We ran r2SCAN+U on I6In2NpRb (R3) and found that its spontaneous magnetization is 0.094 T.

We ran DFT (r2SCAN) on La5MnPb3 (Pbcm) and found that its spontaneous magnetization is 0.082 T and its spin polarization at the Fermi level is -80 %.

When F6FeGaK (C2/c) is calculated with r2SCAN+U, the spontaneous magnetization is 0.34 T.

When Al6Fe5Zn (Cmmm) is calculated with DFT (r2SCAN), the spontaneous magnetization is 0.24 T and the spin polarization at the Fermi level is -33 %.

When LaSb2Sr2 (P-3m1) is calculated with r2SCAN+rVV10, the spontaneous magnetization is 0.035 T and the spin polarization at the Fermi level is -16 %.

We ran r2SCAN+U+rVV10 on CoMn2O6 (P-31m) and found that its spontaneous magnetization is 0.88 T.

We ran DFT (r2SCAN) on Ca3O7Ru2 (P2/c) and found that its spontaneous magnetization is 0.32 T and its spin polarization at the Fermi level is -100 %.

We ran DFT (r2SCAN) on Co5Fe3 (Fmmm) and found that its spontaneous magnetization is 2.34 T and its spin polarization at the Fermi level is -54 %.